HoMoB4 (space group Pbam), at 600 K; DFT-r2SCAN; lattice thermal conductivity κL 13 W/mK; phonon thermal conductivity of the isotopically pure crystal 13 W/mK; lattice contribution to the thermal conductivity with 100 nm grains 6.5 W/mK; thermal diffusivity of the lattice 3.6 mm²/s; CV/V 3.49 MJ/(m³ K); heat-capacity-weighted phonon–phonon linewidth in per cent of frequency 1.0